{"formula": "Sc3PtC", "sg": "Imma", "xc": "r2SCAN", "field gradient Vzz (C) [×10²¹ V/m²]": 0.14, "field gradient's asymmetry (C)": 0.97}